DFT results

NiMn₂VO₆ (space group P1, #1) by r2SCAN+rVV10 -> enthalpy of formation -2.1 eV/atom